First-principles data

- triclinic CsHS₂O₇ (No. 2): r²SCAN energy above the convex hull 0.0 meV per atom, cohesive energy (E_coh) 4.14 eV atom⁻¹, mass density 2.91 g/cm3
- rhombohedral YAcC₃N₆ (No. 146): r²SCAN energy above the convex hull 58 meV per atom, cohesive energy (E_coh) 6.26 eV atom⁻¹, mass density 3.67 g/cm3, formation energy with SOC -0.873 eV atom⁻¹
- laurionite-type PbOHI: r²SCAN energy above the convex hull 0.0 meV per atom, cohesive energy (E_coh) 3.36 eV atom⁻¹, mass density 6.59 g/cm3, formation energy with SOC -0.971 eV atom⁻¹; vs observed: density 6.827 g/cm³ (iodolaurionite, single crystal, 288 K, specific gravity)
- tetragonal Ag₂LiPSe₄ (No. 82): r²SCAN energy above the convex hull 24 meV per atom, cohesive energy (E_coh) 3.00 eV atom⁻¹, mass density 4.88 g/cm3
- orthorhombic CrCuGeS₄ (No. 74): r²SCAN energy above the convex hull 0.0 meV per atom, cohesive energy (E_coh) 3.95 eV atom⁻¹, mass density 4.30 g/cm3
- orthorhombic strontium aluminum americium oxide (SrAl₃AmO₇) (No. 35): r²SCAN energy above the convex hull 13 meV per atom, cohesive energy (E_coh) 6.20 eV atom⁻¹, mass density 5.44 g/cm3, formation energy with SOC -3.317 eV atom⁻¹
- triclinic cesium bismuth copper chloride (CsBi₂CuCl₈) (No. 2): r2SCAN+rVV10 energy above the convex hull 86 meV per atom, cohesive energy (E_coh) 2.98 eV atom⁻¹, mass density 4.06 g/cm3, formation energy with SOC -1.205 eV atom⁻¹
- beta-NH₄CH₂O₂N: r2SCAN+rVV10 energy above the convex hull 0.0 meV per atom, cohesive energy (E_coh) 4.10 eV atom⁻¹, mass density 1.54 g/cm3
- rhombohedral La₂SeF₄ (No. 166): r²SCAN energy above the convex hull 0.0 meV per atom, cohesive energy (E_coh) 6.01 eV atom⁻¹, mass density 6.10 g/cm3
- orthorhombic cesium zinc zirconium sulfide (Cs₂ZnZrS₄) (No. 70): r2SCAN+rVV10 energy above the convex hull 69 meV per atom, cohesive energy (E_coh) 4.20 eV atom⁻¹, mass density 3.56 g/cm3
- Rb3AgSe2 (R-3c): r2SCAN+rVV10 energy above the convex hull 1 meV per atom, cohesive energy (E_coh) 2.87 eV atom⁻¹, mass density 3.75 g/cm3
- rhombohedral Al₂ScCON (No. 166): r²SCAN energy above the convex hull 24 meV per atom, cohesive energy (E_coh) 6.22 eV atom⁻¹, mass density 3.51 g/cm3
- cubic barium neptunium ruthenium oxide (Ba₂NpRuO₆) (No. 225): r²SCAN energy above the convex hull 34 meV per atom, cohesive energy (E_coh) 5.94 eV atom⁻¹, mass density 8.15 g/cm3, formation energy with SOC -2.791 eV atom⁻¹
- hexagonal Sc₂Te₃O₉ (No. 176): r²SCAN energy above the convex hull 14 meV per atom, cohesive energy (E_coh) 4.97 eV atom⁻¹, mass density 4.33 g/cm3, formation energy with SOC -2.066 eV atom⁻¹
- PbGa2HfCl8 (P2/m): r2SCAN+rVV10 energy above the convex hull 99 meV per atom, cohesive energy (E_coh) 3.68 eV atom⁻¹, mass density 3.79 g/cm3, formation energy with SOC -1.458 eV atom⁻¹
- monoclinic potassium sodium ruthenium fluoride (K₂NaRuF₆) (No. 14): r²SCAN energy above the convex hull 0.0 meV per atom, cohesive energy (E_coh) 4.08 eV atom⁻¹, mass density 3.60 g/cm3